First-principles data

Formula  Space group  System  Theory  Remark  Result
Fr2RbBr3  P-3m1, no. 164  -  r2SCAN+rVV10  -  formation energy per atom -1.95 eV atom⁻¹
ZrAgGe2  P4/nmm, no. 129  -  SevenNet-l3i5 (machine-learned potential)  -  minimum optical phonon frequency ω_min at the Γ point (imaginary modes negative) 62.43 1/cm
YZnInSe3  Cmcm, no. 63  -  r2SCAN+rVV10  -  mean atomic volume 26.1 Å³ per atom
YCu2Zn3  P6/mmm, no. 191  -  r²SCAN  -  Re ε_r at 633 nm wavelength -10; imaginary part of the dielectric function at 633 nm 8.0
w-AlN  -  C substitutional on N (C_N)  HSE06  C_N(+5) may not be converged  net magnetic moment of the defect with charge +5 0 μB
AgMg2InS4  I-42m, no. 121  antisite Mg on the In sublattice (Mg_In)  r2SCAN with HSE06 band edges  -  number of singly occupied orbitals in the +1 charge state 0.00; number of singly occupied orbitals in the 0 charge state 1; number of singly occupied orbitals in the -1 charge state 0.00
SrW5Si3  Pmma, no. 51  -  r²SCAN  -  mass density 11.30 g/cc; energy above the convex hull of competing phases 66 meV atom⁻¹; atomization energy per atom 6.34 eV atom⁻¹; density of states at the Fermi energy 0.37 per eV per atom
La3Y3MgS8  R-3m, no. 166  -  HSE06  -  calculated E_g 0.00 eV
AgIn3Sb2Te2  P-4m2, no. 115  -  r2SCAN+rVV10  -  formation energy per atom -0.26 eV atom⁻¹
Ba5Tm8Zn4O21  I4/m, no. 87  -  r²SCAN  -  electron Fröhlich coupling constant 4.30; electron polaron binding energy E_p 277 meV; α_h 3.61; h⁺ polaron binding energy 229 meV; mean polar LO phonon energy 61 meV
PtGeAs  Pbca, no. 61  -  r2SCAN shifted to the HSE06 gap  -  calculated absorption onset relative to the band gap 0.50 eV; lowest photon energy with direct absorption coefficient α_dir ≥ 10 μm⁻¹ 1.08 eV; linear absorption coefficient (direct transitions, 589 nm) 51 per μm; ideal PCE at 0.5 μm absorber thickness (direct transitions only) 6.6 %
a-Si–N–O (40 at.% Si, 40 at.% N and 20 at.% O)  -  H substitutional on O (H_O)  HSE06  this method missed its lab check in oxides; a learned potential made the glass; only 3 of 6 sites gave a value  standard deviation of the vertical -1 → 0 trap level above the valence band edge, taken over sites 0.03 eV